Computed values

According to PBEsol, rhombohedral Zn2Be2Se3Te (space group R3m) has a hole eff. mass (directional harmonic avg.) of 0.287 m0, a Voigt–Reuss–Hill shear modulus of 33.43 GPa, a VRH Young's modulus of 85.62 GPa, an elastic stiffness constant C11 of 111.3 GPa and an elastic stiffness constant C12 of 40.04 GPa.
At the SCAN level, orthorhombic Hg2MgSSe2 (space group Cmc21) shows a hole eff. mass (directional harmonic avg.) of 0.233 m0.
According to r2SCAN, orthorhombic Cd2Mg2CsAs3 (space group Pmmm) has a hole eff. mass (directional harmonic avg.) of 0.339 m0, a Voigt–Reuss–Hill shear modulus of 18.78 GPa, a VRH Young's modulus of 46.74 GPa, an energy per atom referenced to the P-4m2 structure of -1.01 meV/atom and a Poisson's ratio (Voigt–Reuss–Hill average) of 0.244.
According to r2SCAN, tetragonal Li4SSe (space group P4/mmm) has a hole eff. mass (directional harmonic avg.) of 0.716 m0.
According to PBEsol, tetragonal boron nitride (space group P42/mnm) has a hole eff. mass (directional harmonic avg.) of 0.683 m0.
According to r2SCAN, monoclinic NaPS2 (space group C2/c) has a hole eff. mass (directional harmonic avg.) of 1.178 m0.
At the HSE06+D3 level, monoclinic C7H6Bi2 (space group P21) (remark: doubtful) shows a hole eff. mass (directional harmonic avg.) of 0.856 m0.
According to HSE06, orthorhombic HgAg2GeSe2Te2 (space group Fmm2) (remark: doubtful: the gap is so narrow that the bands may be inverted) has a hole eff. mass (directional harmonic avg.) of 0.125 m0.